Task: estimate the DFT-PBEsol result for Sn4Ti6Zr [R-3m].
Answer: unit cell volume (hexagonal axes, Z = 3) 616.7 Å³

Q: What does DFT-PBEsol give for InPd2Te [P-6m2]?
A: The unit cell volume (4 atoms) is 80.60 Å³.

Task: estimate the PBE+D3(BJ) result for Se4TiZr [P-3m1].
Answer: unit cell volume (6 atoms) 134.2 Å³ and volume per atom 22.36 Å³

Task: estimate the DFT-r2SCAN result for Tb4Ru3Cu [P4/mmm].
Answer: unit cell volume 157.9 Å³ and number of formula units Z 1

Q: What does MACE-MPA-0 (machine-learned potential) give for As7Ga2In2Sc3 [I4mm]?
A: The unit cell volume is 598.2 Å³ and the number of formula units Z is 2.

Q: What does DFT-PBEsol give for AlFe2Ga3O8 [R-3m] (remark: not the ground state)?
A: The unit cell volume (hexagonal axes) is 430.9 Å³ and the number of atoms in the cell is 42.

Q: What does DFT-PBE give for Na6Cr2O8BrCl [P4mm]?
A: The unit cell volume (18 atoms) is 304.4 Å³.

Task: estimate the DFT-r2SCAN result for MnN3Sb3Th3 [P4/nmm].
Answer: unit cell volume (Z = 2) 453.8 Å³

Task: estimate the PET-OMat-S+D3(BJ) (machine-learned potential) result for Cs2O6Rb2SeW [P3].
Answer: unit cell volume 299.5 Å³ and number of formula units Z 1

Task: estimate the DFT-PBEsol result for Mn6PdRu [P-6m2].
Answer: unit cell volume (8 atoms) 90.26 Å³

Q: What does DFT-PBEsol give for Co3Ge2 [C2/m]?
A: The unit cell volume is 124.1 Å³, the number of atoms in the cell is 10 and the volume per atom is 12.41 Å³.

Task: estimate the DFT-r2SCAN result for C5Ge3W2 [I-4m2].
Answer: unit cell volume 248.5 Å³, number of atoms in the cell 20 and volume per atom 12.43 Å³

Task: estimate the PET-OMat-S (machine-learned potential) result for BaS3Te [Pnma].
Answer: unit cell volume (Z = 4) 592.6 Å³ and volume per atom 29.63 Å³

Task: estimate the r²SCAN+U result for Li11Ni4Te3O19 [P1].
Answer: unit cell volume (37 atoms) 349.6 Å³

Task: estimate the PET-OMat-S (machine-learned potential) result for YAlB2N4 [P3m1].
Answer: unit cell volume (16 atoms) 156.2 Å³

Task: estimate the r²SCAN+rVV10 result for Ag3CaTe3 [R-3].
Answer: unit cell volume (hexagonal axes) 1150 Å³ and number of formula units Z 6